crystal	space group	method	result
LaB2C	R-3m	DFT-HSE06	conventional cell volume (hexagonal axes, 36 atoms) 460.9 Å³; volume per atom 12.80 Å³
SrAuBi	P6$_{3}$/mmc	DFT-r2SCAN	unit-cell volume (Z = 2) 180.1 Å³
zinc blende SiGe	-	MACE-MPA-0 (machine-learned potential)	volume of the conventional unit cell 173.6 Å³; number of formula units Z 4; volume per atom 21.70 Å³
CuCdGaO$_{3}$	P3m1	DFT-r2SCAN	unit cell volume 66.88 Å³; number of atoms in the cell 6
Cu$_{5}$Al	P2/m	EAM (force field)	unit cell volume (Z = 1) 75.87 Å³
Mg5Pt6In	Immm	DFT-PBEsol	volume of the conventional unit cell 375.8 Å³; number of formula units Z 2; volume per atom 15.66 Å³
Ag2In3Sn3	C222	HSEsol	cell volume (16 atoms) 373.7 Å³
BaTi2O3F4	C2/m	r2SCANh	cell volume V (Z = 2) 266.4 Å³; volume per atom 13.32 Å³
rutile-type manganese difluoride	-	DFT-HSE06	unit cell volume (Z = 2) 79.50 Å³
Cs$_{3}$TaO$_{4}$	I$\bar{4}$2m	MACE-MPA-0 (machine-learned potential)	unit cell volume (16 atoms) 449.0 Å³; volume per atom 28.06 Å³
GdPt$_{2}$InSi	P4/nmm	DFT-r2SCAN	cell volume V 192.8 Å³; number of formula units Z 2; volume per atom 19.28 Å³
La$_{2}$BiI$_{2}$	P$\bar{3}$m1	rev-vdW-DF2	conventional cell volume 198.9 Å³; number of formula units Z 1; volume per atom 39.78 Å³
Pb$_{2}$HfSnO$_{6}$	Fm$\bar{3}$m	DFT-r2SCAN	unit cell volume (40 atoms) 550.7 Å³
BaZn$_{4}$Ge$_{2}$Si	P4/mmm	SevenNet-l3i5 (machine-learned potential)	conventional cell volume 163.3 Å³; number of formula units Z 1
SnO$_{2}$ (stannic oxide)	Fd$\bar{3}$m	DFT-r2SCAN	cell volume V 683.6 Å³; number of atoms in the cell 24; volume per atom 28.48 Å³
Y$_{2}$VBiO$_{8}$	I$\bar{4}$m2	PET-OMAD-S (machine-learned potential)	unit cell volume 344.0 Å³; number of atoms in the cell 24
B$_{6}$N$_{5}$P	Cm	GFN1-xTB (tight binding)	unit cell volume 165.2 Å³; number of formula units Z 2; volume per atom 6.885 Å³
BaLaPd2P2	P-3m1	PET-OMat-S (machine-learned potential)	volume of the conventional unit cell (6 atoms) 138.4 Å³
MgTe (magnesium telluride)	F$\bar{4}$3m	TM	unit cell volume (8 atoms) 265.0 Å³; volume per atom 33.13 Å³
Al$_{7}$P$_{2}$As$_{3}$Sb$_{2}$	R3m	DFT-HSE06	unit-cell volume (hexagonal axes) 1005 Å³; number of formula units Z 3
Ba$_{5}$Pb$_{4}$SbO$_{15}$	C2/m	DFT-r2SCAN	conventional cell volume (Z = 4) 1564 Å³
CuO (copper(II) oxide)	P4$_{2}$/mmc	RPBE	unit cell volume (Z = 2) 46.55 Å³; volume per atom 11.64 Å³
ZrTiSe$_{4}$	P$\bar{3}$m1	PBE+D3(BJ)	unit cell volume 134.2 Å³; number of formula units Z 1
HfMn$_{6}$Ga$_{6}$	Amm2	DFT-r2SCAN	cell volume 392.9 Å³; number of atoms in the cell 26; volume per atom 15.11 Å³